At the r²SCAN level, Cu2InAlSe2S2 (space group C2) shows a conventional cell volume (16 atoms) of 341.4 Å³.